Simulation summary

Q: What does DFT (r2SCAN) give for SiO$_{2}$ (silica) (I-42d, no. 122) (+2% uniaxial strain along [110])?
A: The lowest optical phonon at the zone centre (negative if imaginary) is 128.5 cm⁻¹, the mean electronic relative permittivity is 2.129 and the long-wavelength refractive index (mean over directions) is 1.459.
Experimentally, unstrained SiO2 (quartz, P3121) has a refractive index of 1.55 (visible range). Experimentally, unstrained SiO2 (α-quartz, P3121) has an electronic permittivity of 2.4.